Simulation summary

Formula & Space group & Case & Theory & Sommerfeld parameter γ [mJ/(mol K²)] \\
\hline
Ge1 Ni5 S2 & I4/mmm & - & PBEsol+DMFT & 15.656 \\
nickel disulfide (NiS2) & Pnnm & - & PBEsol+DMFT & 10.983 \\
V2GaC & P63/mmc & +2.4% biaxial strain in the (10-10) plane & PBEsol+DMFT & 6.744 \\
Rh-Pt compound RhPt & I4$_{1}$/amd & - & PBEsol+DMFT & 9.880 \\
palladium platinum selenide Pd$_{4}$PtSe & C2/m & - & PBEsol+DMFT & 11.286 \\
CuClI & P-1 & -0.75% uniaxial strain along [100] & PBEsol+DMFT & 2.640 \\
C1 N2 Nb2 V1 & Cm & - & PBEsol+DMFT & 8.364 \\
L12 titanium trialuminide (TiAl3) & - & -0.5% uniaxial strain parallel to [110] & PBEsol+DMFT & 5.896 \\